DFT results

r²SCAN+rVV10 run on C6H9ClN2O6S (P2_1) finished: mean electron effective mass = 2.80 electron masses
r²SCAN+SOC run on AgErSi (P-62m), holes in the valence band (remark: The undoped crystal's own electrons and holes change the coefficient by 10 μV/K or more up to 10²¹ per cm³ at 300 K, up to 10²¹ at 600 K and up to 10²¹ at 900 K, and the second set's often at heavier doping and lower temperature too. Those values, of which some even have their sign reversed, hang on the overlap, and on giving electrons and holes the same relaxation time. r2SCAN can close a real gap. In the DFT code and without spin-orbit coupling, HSE06 gives these bands no gap) finished: Seebeck coefficient at 300 K (doping 1e+18 per cm³) = -15 μV/K, Seebeck coefficient at 300 K (doping 1e+19 per cm³) = -15 μV/K, Seebeck coefficient at 300 K (doping 1e+20 per cm³) = -13 μV/K, Seebeck coefficient at 300 K (doping 1e+21 per cm³) = 31 μV/K
r2SCAN run on CoScC2 (P4/nmm) finished: absorption of a small sphere in water (400 to 700 nm) = 16 μm²/μm³, absorption of a small sphere in water (700 to 1350 nm) = 4.6 μm²/μm³
PET-OMat-S (machine-learned potential) run on InRh3Mg2 (Cmmm), -2.25% uniaxial strain parallel to [100] finished: lowest optical phonon at the zone centre (negative if imaginary) = 80.25 cm⁻¹
DD-PBE0 run on MgCaSrPAs (Cmc2_1) finished: calculated band gap = 1.79 eV
r2SCAN run on Zn2BiSbO6 (R3) finished: powder d = 4.49 pm/V, largest d with pump and harmonic polarised alike = 9.37 pm/V, Miller ratio = 0.097 pm/V
r2SCAN run on BaMg3GeN4 (Cm) finished: field gradient Vzz (Ba) = -8.72 ×10²¹ V/m², field gradient's asymmetry (Ba) = 0.01, quadrupole coupling size (Ba) = 49.8 MHz, highest NQR line (Ba) = 24.9 MHz, field gradient Vzz (Ge) = -10.4 ×10²¹ V/m², field gradient's asymmetry (Ge) = 0.08
r2SCAN run on barium zinc oxysulfide (BaZnOS) (P3m1) finished: quadrupole coupling size (Zn) = 20.1 MHz, highest NQR line (Zn) = 6.03 MHz, field gradient Vzz (O) = 6.38 ×10²¹ V/m², field gradient's asymmetry (O) = 0.00, quadrupole coupling size (O) = 3.95 MHz, highest NQR line (O) = 1.18 MHz
r2SCAN run on cubic silver(I) oxide (Pn-3m) (remark: elastically unstable) finished: elastic constant (C11) = 83.6 GPa, elastic constant (C12) = 82.3 GPa, elastic constant (C44) = -0.8 GPa
r2SCAN run on SrLa2Rh4As4 (Pmmm) finished: electrons per atom (filled shells, La 5d) = 2.0, band centre from the Fermi level (filled shells, La 5d) = -2.74 eV, electrons per atom (filled shells, La 4f) = 0.2, band centre from the Fermi level (filled shells, La 4f) = -1.80 eV, electrons per atom (filled shells, Rh 4d) = 8.4, band centre from the Fermi level (filled shells, Rh 4d) = -2.43 eV
LDA run on Al7Sb (P-6m2) finished: formation energy = 0.12 eV per atom
r2SCAN run on Ag2AlF5 (Immm) finished: gap slope with pressure = -11.8 meV/GPa, calculated gap slope with log volume = 0.83 eV, calculated least direct gap slope with log volume = 0.69 eV, hydrostatic bulk modulus = 70.0 GPa
r2SCAN run on Au5SrBa5 (C2/m) finished: elastic constant (C44) = 7.5 GPa, elastic constant (C55) = 15.4 GPa, elastic constant (C66) = 7.3 GPa, elastic constant (C15) = -5.3 GPa, elastic constant (C25) = -0.3 GPa, elastic constant (C35) = 5.9 GPa
r2SCAN run on D022-MgAl3 (I4/mmm) finished: shear modulus = 40.4 GPa, Young's modulus = 103 GPa, Poisson ratio = 0.27, density = 2.52 g/cm³, hydrostatic bulk modulus = 74.1 GPa, universal anisotropy index = 0.13
r2SCAN run on BaRu4Si4 (P42/n) finished: electrons per atom (filled shells, Ba 5p) = 5.9, band centre from the Fermi level (filled shells, Ba 5p) = -13.46 eV, electrons per atom (filled shells, Ru 4d) = 7.6, band centre from the Fermi level (filled shells, Ru 4d) = -2.87 eV, electrons per atom (filled shells, Si 3p) = 2.7, band centre from the Fermi level (filled shells, Si 3p) = -4.15 eV
r2SCAN run on ordered Pt2Ge0.5Si0.5 (P4/mmm) finished: states at the Fermi level = 0.24 per eV per atom